Calculated properties

According to HSE06 hybrid DFT, B2 MoW (space group Pm-3m) has a unit cell volume of 31.20 Å³ and a number of formula units Z of 1.
At the vdW-DF-cx level, AlInGaPSb2 (space group C2221, No. 20) shows a unit cell volume (Z = 4) of 664.5 Å³.
According to PET-MAD-S 1.6 (machine-learned potential), TiNb2Mo3 (space group Amm2, No. 38) has a unit cell volume of 199.4 Å³ and a number of formula units Z of 2.
At the r2SCAN meta-GGA level, rock-salt sodium fluoride shows a unit cell volume of 96.96 Å³, a number of atoms in the cell of 8 and a volume per atom of 12.12 Å³.
At the DFT (PBE) level, Ba2SmInSe5 (space group Cmc21) shows a unit cell volume of 1123 Å³ and a number of atoms in the cell of 36.
At the HSEsol level, BeMg4S4Te (space group R3m, No. 160) shows a unit cell volume (hexagonal axes) of 674.3 Å³, a number of formula units Z of 3 and a volume per atom of 22.48 Å³.
At the vdW-DF level, Ca2MgNAs (space group P4/mmm, No. 123) shows a unit cell volume (Z = 1) of 101.3 Å³.
At the DFT (PBEsol) level, IrRhPt4Al4 (space group C2/m) shows a unit cell volume of 299.2 Å³ and a number of formula units Z of 2.
According to r2SCAN meta-GGA, BeCuAgSnTe4 (space group I-4, No. 82) has a unit cell volume (16 atoms) of 458.0 Å³.
According to r2SCAN+rVV10, RaCa2Bi2 (space group Pnma, No. 62) has a unit cell volume of 835.8 Å³, a number of formula units Z of 4 and a volume per atom of 41.79 Å³.
According to r2SCANh, Ba2CdS3 (space group Pnma) has a unit cell volume (Z = 4) of 679.9 Å³.
At the HSE06 hybrid DFT level, Li2EuGeS4 (space group I-42m, No. 121) shows a unit cell volume of 332.5 Å³ and a number of atoms in the cell of 16.
According to r2SCAN meta-GGA, AuGa26As27 (space group F-43m) has a unit cell volume (Z = 4) of 4929 Å³.
At the DFT (PBE) level, Hf3NbO8 (space group Amm2, No. 38) shows a unit cell volume (24 atoms) of 270.3 Å³ and a volume per atom of 11.26 Å³.
According to r2SCAN meta-GGA, YBi3O6 (space group Pmn21, No. 31) has a unit cell volume (20 atoms) of 335.8 Å³.
At the r2SCAN+rVV10 level, Bi3SbS6 (space group P21/m, No. 11) shows a unit cell volume of 516.2 Å³, a number of atoms in the cell of 20 and a volume per atom of 25.81 Å³.